Co7Pd [P-6m2] by r²SCAN → unit cell volume 90.30 Å³, number of formula units Z 1
AgK3F4 [#194] by GGA-PBEsol → unit cell volume (Z = 2) 276.6 Å³
Cd3Gd [#194] by r²SCAN → unit cell volume 189.7 Å³, number of atoms in the cell 8
FrNiSe2O8 [#2] by r²SCAN+U → unit cell volume (12 atoms) 196.7 Å³
Bi2Sc3Te [#164] by PET-OMAD-S (machine-learned potential) → unit-cell volume (Z = 1) 153.0 Å³
Ga3CuBa [#107] by PET-OMat-S (machine-learned potential) → volume of the unit cell 219.8 Å³, number of formula units Z 2
GaBaSiH [#156] by r²SCAN+rVV10 → unit cell volume (4 atoms) 81.80 Å³
Li6RhBr8 [I4/mmm] by r²SCAN → volume of the unit cell 651.6 Å³, number of formula units Z 2
IrMo [#221] by PET-OMAD-S (machine-learned potential) → cell volume V 30.02 Å³, number of formula units Z 1
Sc2O3 (scandia) [#115] by rigid-ion Morse (force field) → unit cell volume 69.04 Å³, number of formula units Z 1
V6PdPtSi4 [#6] by r²SCAN → unit-cell volume 160.5 Å³, number of atoms in the cell 12, volume per atom 13.38 Å³
Hf2Al2Sc5CsN10 [#164] by r²SCAN+rVV10 → unit-cell volume (Z = 1) 246.4 Å³
InLaTe2 [#160] by PET-OMat-S (machine-learned potential) → unit cell volume (hexagonal axes, Z = 3) 460.7 Å³
ZrHfB4 [#71] by r²SCAN → unit cell volume 121.0 Å³, number of formula units Z 2, volume per atom 10.08 Å³
PdPt2NiSi4 [Pm] by MACE-MPA-0 (machine-learned potential) → unit cell volume (Z = 1) 114.9 Å³
OsYGeSi [#11] by r²SCAN → unit cell volume 148.2 Å³, number of atoms in the cell 8, volume per atom 18.52 Å³
Al4RuCo5WTi [#47] by MACE-MPA-0 (machine-learned potential) → unit cell volume 151.1 Å³, number of formula units Z 1
PtAgO3 [#227] by r²SCAN → volume of the conventional unit cell (80 atoms) 1011 Å³
Hg2AsOF5 [#6] by r²SCAN+D4 → volume of the conventional unit cell (9 atoms) 154.3 Å³, volume per atom 17.15 Å³
AlGeSe3 [#148] by r²SCAN+D4 → unit cell volume (hexagonal axes, 30 atoms) 699.0 Å³
TiTaCAs [P-6m2] by r²SCAN → unit-cell volume (8 atoms) 109.4 Å³
antifluorite rubidium monoxide by r²SCAN+SOC → cell volume V (Z = 4) 307.3 Å³
Ga6Ca [#123] by PET-MAD-S 1.6 (machine-learned potential) → volume of the unit cell 139.3 Å³, number of formula units Z 1
Ga2Au [#225] by optB86b-vdW → unit-cell volume 234.2 Å³, number of formula units Z 4